Simulation summary

## Ca6PtO8 (space group Fm-3m), at 300 K
DFT-r2SCAN results
lattice thermal conductivity: 12 W/(m K)
isotopically pure lattice thermal conductivity: 12 W/(m K)
lattice thermal conductivity in 100 nm grains: 6.7 W/(m K)
lattice thermal diffusivity: 5.0 mm²/s
isochoric heat capacity: 2.40 MJ/(m³ K)
heat capacity weighted anharmonic linewidth percent of frequency: 1.3

## C2H18CoN2O12S2 (space group P-1)
DFT-HSE06 results
sizes of the largest moments within atomic spheres (Co): 2.66 μB